Calculated properties

1. Ca3Ag7Zn4 (C2/m): DFT-r2SCAN volume-normalized absorption cross section of a small nanosphere in water (400–700 nm) 22 μm²/μm³, volume-normalized absorption cross section of a small nanosphere in water (700–1350 nm) 2.8 μm²/μm³
2. Ag3CuZnBeSi2Se7S (P1, triclinic): DFT-HSE06 calculated lowest direct bandgap 2.36 eV
3. TiNb3CN3 (P3m1, trigonal), +0.8% biaxial strain in the (0001) plane: DFT-r2SCAN strain perpendicular to the (0001) plane -0.980 %
4. BiMn2InO6 (R3): r2SCAN+U hull distance 68 meV per atom, mass density 7.39 g/cm³, ΔEf with SOC -1.730 eV atom⁻¹
5. LaIrGe (P-6m2, hexagonal): optPBE-vdW average volume per atom 22.8 Å3/atom
6. TlNdMo2O8 (P4/nnc, tetragonal): DFT-r2SCAN vibrational Helmholtz energy A_vib at 50 K 64 meV per atom, vibrational Helmholtz energy A_vib at 100 K 60 meV per atom, vibrational Helmholtz energy A_vib at 200 K 45 meV per atom, vibrational Helmholtz energy A_vib at 298 K 23 meV per atom, vibrational Helmholtz energy A_vib at 600 K -83 meV per atom, vibrational Helmholtz energy A_vib at 1000 K -278 meV per atom
7. CdAlBiTe (R3m, rhombohedral), hole carriers: HSE06+SOC thermopower S with 1e+18 carriers/cm³ at 900 K -31 μV K⁻¹, thermopower S with 1e+19 carriers/cm³ at 900 K 188 μV K⁻¹, thermopower S with 1e+20 carriers/cm³ at 900 K 144 μV K⁻¹
8. SiSe2 (silicon diselenide) (I4/mcm, tetragonal), manganese atom occupying a silicon lattice site: r2SCAN+rVV10 with HSE06 band edges (remark: further charges may be stable) number of singly occupied orbitals in the 0 charge state 3, number of singly occupied orbitals in the -1 charge state 4, number of singly occupied orbitals in the -2 charge state 5
9. Ag6AuSn (P-6m2, hexagonal): DFT-r2SCAN imaginary part of the interband dielectric function at 0.5 eV 154, imaginary part of the interband dielectric function at 0.75 eV 97, imaginary part of the interband dielectric function at 1 eV 62, imaginary part of the interband dielectric function at 1.25 eV 37, imaginary part of the interband dielectric function at 1.5 eV 21, imaginary part of the interband dielectric function at 2 eV 11
10. CsCrP2Se2S5 (C2, monoclinic): r2SCAN+rVV10 density-of-states mass of conduction electrons 8.2 m_e, effective conduction band density of states (300 K) 5.9e+20 cm⁻³, gap to the next-higher conduction band in the same spin channel 0.02 eV, mh* 6.5 m_e, hole density-of-states effective mass 5.6 m_e, effective DOS Nv (T = 300 K) 3.4e+20 cm⁻³
11. InSb3S6 (Cmc21, orthorhombic): DFT-HSE06 calculated energy gap 2.01 eV
12. Sc3Se4 (R-3m): r2SCAN+rVV10 imaginary part of the interband dielectric function at 3 eV 9.0, imaginary part of the interband dielectric function at 5 eV 7.2